* Be1 Cu2 Zn1 [P4/mmm]: r2SCAN meta-GGA volume 11 Å³ per atom